[r2SCAN+U] MgNb4VO12 (space group P1, No. 1) (remark: without scattering by spins): lattice thermal conductivity along a at 300 K by the Boltzmann equation in r2SCAN+U = 6.28 W/(m K), lattice thermal conductivity along b at 300 K by the Boltzmann equation in r2SCAN+U = 6.79 W/(m K), lattice thermal conductivity along c at 300 K by the Boltzmann equation in r2SCAN+U = 4.50 W/(m K), lattice thermal conductivity in its best direction at 300 K by the Boltzmann equation in r2SCAN+U = 6.99 W/(m K), mean lattice thermal conductivity with one isotope of each element at 300 K by the Boltzmann equation in r2SCAN+U = 5.85 W/(m K)